Simulation summary

NbOI2 [C2] / r2SCAN+rVV10 / average frequency weighted by the Nb partial VDOS: 205 1/cm / average frequency weighted by the O partial VDOS: 382 1/cm / average frequency weighted by the I partial VDOS: 100 1/cm
Zn4P6N12Se [I-43m] / DFT (r2SCAN) / average frequency weighted by the Zn partial VDOS: 179 1/cm / average frequency weighted by the P partial VDOS: 590 1/cm / average frequency weighted by the N partial VDOS: 675 1/cm / average frequency weighted by the Se partial VDOS: 164 1/cm
Li2ZnCl4 [Fd-3m] / DFT (r2SCAN) / average frequency weighted by the Li partial VDOS: 240 1/cm / average frequency weighted by the Zn partial VDOS: 147 1/cm / average frequency weighted by the Cl partial VDOS: 167 1/cm
chalcopyrite TlCuS2 [I-42d] / DFT (r2SCAN) / centroid of the phonon DOS: 168 1/cm / Debye characteristic temperature from the first moment of the phonon spectrum: 323 K / maximum phonon gap: 63 1/cm / E_ZPE: 31.3 meV per atom / cV(298 K): 0.280 J/g·K
MoNi3 [Pmmn] / DFT (r2SCAN) / average frequency weighted by the Mo partial VDOS: 189 1/cm / average frequency weighted by the Ni partial VDOS: 208 1/cm
tetrarooseveltite (BiAsO4) / DFT (r2SCAN) / average frequency weighted by the Bi partial VDOS: 91 1/cm / average frequency weighted by the As partial VDOS: 321 1/cm / average frequency weighted by the O partial VDOS: 435 1/cm
CrRhAs [P-62m] / DFT (r2SCAN) / average frequency weighted by the Cr partial VDOS: 165 1/cm / average frequency weighted by the Rh partial VDOS: 151 1/cm / average frequency weighted by the As partial VDOS: 192 1/cm
HoIrGe2 [Immm] / DFT (r2SCAN) / average frequency weighted by the Ho partial VDOS: 96 1/cm / average frequency weighted by the Ir partial VDOS: 129 1/cm / average frequency weighted by the Ge partial VDOS: 182 1/cm